First-principles data

## La2Ir3Al9 in Cmcm, #63
r2SCAN meta-GGA results
elastic modulus c44: 87.0 GPa
elastic modulus c55: 91.3 GPa
elastic modulus c66: 77.2 GPa

## C15H13N3O2 in P-1, #2
r2SCAN+rVV10 results
elastic modulus c24: -0.3 GPa
elastic modulus c25: -0.8 GPa
elastic modulus c26: 1.7 GPa
elastic modulus c34: -5.9 GPa
elastic modulus c35: -1.4 GPa
elastic modulus c36: 1.8 GPa

## Ti2VCo in P4/mmm, #123
r2SCAN meta-GGA results
elastic modulus c11: 214 GPa
elastic modulus c12: 68.8 GPa
elastic modulus c13: 90.5 GPa
elastic modulus c33: 231 GPa
elastic modulus c44: 73.4 GPa
elastic modulus c66: 55.4 GPa

## Zr4Ir3Pd in Pm, #6
r2SCAN meta-GGA results
elastic modulus c44: 76.9 GPa
elastic modulus c55: 45.2 GPa
elastic modulus c66: 56.6 GPa
elastic modulus c15: -3.4 GPa
elastic modulus c25: -3.4 GPa
elastic modulus c35: 0.1 GPa

## Mg2Pt3Ga in R-3m, #166
r2SCAN meta-GGA results
elastic modulus c11: 278 GPa
elastic modulus c12: 97.1 GPa
elastic modulus c13: 89.4 GPa
elastic modulus c33: 280 GPa
elastic modulus c44: 46.4 GPa
elastic modulus c14: 15.9 GPa

## Pd2AuAl in P4/mmm, #123
r2SCAN meta-GGA results
elastic modulus c11: 246 GPa
elastic modulus c12: 129 GPa
elastic modulus c13: 149 GPa
elastic modulus c33: 245 GPa
elastic modulus c44: 97.5 GPa
elastic modulus c66: 78.8 GPa

## W2O2(PO4)(P2O7) in P-1, #2
r2SCAN+U results
elastic modulus c45: 0.6 GPa
elastic modulus c46: 2.9 GPa
elastic modulus c56: 2.7 GPa

## Ca2Cu2Zn in C2/c, #15
r2SCAN meta-GGA results
elastic modulus c44: 20.5 GPa
elastic modulus c55: 33.8 GPa
elastic modulus c66: 15.2 GPa
elastic modulus c15: -8.1 GPa
elastic modulus c25: 3.5 GPa
elastic modulus c35: -5.2 GPa

## Ca2CrReO6 in P21/c
r2SCAN+U results
elastic modulus c46: 0.8 GPa

## AuGe2S2 in C2/m, #12
r2SCAN+rVV10 results
remark: elastically unstable
elastic modulus c44: -13.9 GPa
elastic modulus c55: 15.9 GPa
elastic modulus c66: 2.3 GPa
elastic modulus c15: -3.5 GPa
elastic modulus c25: 10.0 GPa
elastic modulus c35: 1.5 GPa

## Mn2B3 in Cmcm, #63
r2SCAN meta-GGA results
elastic modulus c11: 246 GPa
elastic modulus c12: 63.1 GPa
elastic modulus c13: 58.8 GPa
elastic modulus c22: 448 GPa
elastic modulus c23: 85.0 GPa
elastic modulus c33: 513 GPa

## MgAlF5 in Immm, #71
r2SCAN meta-GGA results
elastic modulus c44: 17.3 GPa
elastic modulus c55: 43.8 GPa
elastic modulus c66: 35.9 GPa